We ran r2SCAN on Pb4SSe2Te (P2/m) (+0.8% biaxial strain in the (001) plane) and found that its lowest zone-center optical phonon frequency (negative if imaginary) is -55.89 cm^-1.

When Be on the In site complexed with a P-site vacancy in cubic InP (F-43m) is calculated with r2SCAN, the (+2/0) defect level above the top of the valence band is 0.21 eV.

We ran r2SCAN on ScAu5Zn4 (P4/mmm) and found that its ε″ (interband, 3 eV) is 11 and its ε″ (interband, 5 eV) is 4.4.

When Al3BC (P6_3cm) is calculated with r2SCAN, the absorption length at 30.4 nm (TDDFT) is 97.7 nm, the absorption length at 58.4 nm (TDDFT) is 36.2 nm, the reflectivity at 30.4 nm (TDDFT) is 0.38 % and the reflectivity at 58.4 nm (TDDFT) is 8.7 %.